Computed values

| Compound | Space group | Case | Theory | Remark | Result |
|---|---|---|---|---|---|
| AlNaSi | No. 129 | electrons | HSE06+SOC | - | highest power factor over relaxation time (300 K) 2.8 ×10¹⁰ W/(m K² s); highest power factor over relaxation time (600 K) 12 ×10¹⁰ W/(m K² s); highest power factor over relaxation time (900 K) 26 ×10¹⁰ W/(m K² s) |
| Ir₉MnV₂ | No. 123 | - | PBEsol+DMFT | not the ground state | largest lasting moment of a d shell in the paramagnet 3.041 μB; largest instantaneous moment of a d shell 3.346 μB |
| VTaTi₂C₄ | No. 10 | - | r2SCAN | - | shear modulus 217 GPa; Young's modulus 518 GPa; Poisson ratio 0.20; density 7.72 g/cm³; hydrostatic bulk modulus 285 GPa; universal anisotropy index 0.03 |
| RhLa₂SrO₆ | No. 14 | - | r2SCAN | - | bulk over shear modulus 3.02; longitudinal sound speed 5.54 km/s; transverse sound speed 2.66 km/s; mean sound speed 2.99 km/s; Debye temperature 365 K; minimum lattice thermal conductivity 1.0 W/(m K) |
| TiLaN₂ | No. 123 | - | r2SCAN | - | density 6.149 g/cm³; mean distance to the nearest neighbour 2.197 Å; lattice constant a 4.068 Å; lattice constant c 3.505 Å; mean distance from the Ti site to its 4 nearest neighbours 2.034 Å |
| Sc3InO2 | Pmmn | - | HSE06 | - | calculated band gap with spin-orbit coupling 0.00 eV |
| Al2SeS2 | P3m1 | - | r2SCAN+rVV10 | - | exfoliation energy 24.0 meV/Å² |
| MoWO₆ | No. 1 | - | r2SCAN+U | - | volume 13 Å³ per atom |
| Ni₂Sr₃O₅ | No. 71 | - | r2SCAN | - | formation energy -2.2 eV per atom |
| Ag2ZnGeSe2S2 | C2 | - | r2SCAN | - | mean distance from S to its 4 nearest neighbours 2.411 Å; mean distance from Se to its 4 nearest neighbours 2.552 Å |
| β-Se₂Br₂ | - | - | r2SCAN+rVV10 | - | electron mass (at 4° from [10−1]) 0.38 m_e; electron mass (at 26° from [101]) 4.3 m_e; electron mass (along b) 6.5 m_e |
| B2 YRh | Pm-3m | - | r2SCAN | - | shear modulus 36.3 GPa; Young's modulus 98.7 GPa; Poisson ratio 0.36; density 7.99 g/cm³; hydrostatic bulk modulus 117 GPa; universal anisotropy index 0.00 |